Simulation summary

Compound & Space group & Functional & Result \\
\hline
CaNiSe2O8 & #148 & DFT-HSE06 & largest sphere-integrated Ni moment magnitude 1.75 μ_B \\
CrLa2CaO6 & #2 & DFT-HSE06 & largest sphere-integrated Cr moment magnitude 1.68 μ_B \\
Ga2CuSeS3 & #1 & DFT-HSE06 & largest sphere-integrated Cu moment magnitude 0.42 μ_B; largest sphere-integrated Se moment magnitude 0.16 μ_B \\
ReMnPb2O6 & #12 & DFT-HSE06 & largest sphere-integrated Mn moment magnitude 4.21 μ_B; largest sphere-integrated Re moment magnitude 0.40 μ_B \\
CoCuF6 & #12 & DFT-HSE06 & largest sphere-integrated Co moment magnitude 3.15 μ_B; largest sphere-integrated Cu moment magnitude 1.27 μ_B; largest sphere-integrated F moment magnitude 0.21 μ_B \\
WFeO3F2 & #63 & DFT-HSE06 & largest sphere-integrated Fe moment magnitude 3.40 μ_B \\
CuTlRbCl4 & #11 & DFT-HSE06 & largest sphere-integrated Cu moment magnitude 0.67 μ_B \\
Ag2Mn2Fe(PO4)3 & C2 & DFT-HSE06 & largest sphere-integrated Mn moment magnitude 4.33 μ_B; largest sphere-integrated Fe moment magnitude 4.05 μ_B \\
BaBiP2O8 & #147 & DFT-HSE06 & largest sphere-integrated Bi moment magnitude 0.13 μ_B \\
RhCo2CsCl8 & #148 & DFT-HSE06 & largest sphere-integrated Co moment magnitude 2.57 μ_B \\
U3BiTl2O12 & #166 & DFT-HSE06 & largest sphere-integrated Bi moment magnitude 0.12 μ_B \\
VK2RbF5 & #71 & DFT-HSE06 & largest sphere-integrated V moment magnitude 2.24 μ_B \\